First-principles data

Q: What does PBE0 give for SrHfTeO6 [No. 149]?
A: The cell volume is 133.0 Å³ and the number of formula units Z is 1.

Task: estimate the rev-vdW-DF2 result for 1T-TiSeS.
Answer: cell volume 60.63 Å³, number of atoms in the cell 3 and volume per atom 20.21 Å³

Q: What does PET-OMat-S (machine-learned potential) give for RbAg2TlSe2 [No. 164]?
A: The cell volume is 174.3 Å³ and the number of formula units Z is 1.

Task: estimate the r²SCAN+rVV10 result for Cu2InGaS4 [No. 82].
Answer: cell volume (16 atoms) 314.1 Å³

Task: estimate the r²SCAN+rVV10 result for SnSb2O6 [No. 15].
Answer: cell volume (36 atoms) 454.6 Å³

Q: What does r²SCAN give for Ta3WTi2C6 [No. 164]?
A: The cell volume (Z = 1) is 128.1 Å³ and the volume per atom is 10.68 Å³.

Task: estimate the BLYP result for rock-salt HfN [Fm-3m].
Answer: cell volume (8 atoms) 96.96 Å³

Task: estimate the PW91 result for cubic barium titanium oxide [No. 221].
Answer: cell volume (5 atoms) 65.13 Å³

Q: What does r²SCAN give for YPd2Be2 [No. 139]?
A: The cell volume (10 atoms) is 151.7 Å³.

Task: estimate the AM05 result for rutile stannic oxide.
Answer: cell volume 73.41 Å³ and number of atoms in the cell 6

Task: estimate the r²SCAN result for Sc3MgO [Pm-3m].
Answer: cell volume 89.85 Å³ and number of atoms in the cell 5

Task: estimate the r²SCAN result for GaAlO3 [No. 33].
Answer: cell volume (40 atoms) 384.0 Å³

Q: What does PBEsol give for BaCuSb [No. 194]?
A: The cell volume is 168.4 Å³, the number of atoms in the cell is 6 and the volume per atom is 28.06 Å³.

Q: What does r²SCAN+rVV10 give for CsTe4Se2 [No. 1]?
A: The cell volume (Z = 2) is 525.3 Å³.

Task: estimate the PBE result for Ni3Fe [No. 59].
Answer: cell volume 88.77 Å³ and number of atoms in the cell 8

Q: What does r²SCAN give for Ru2O5 [C2/c]?
A: The cell volume is 296.0 Å³ and the number of formula units Z is 4.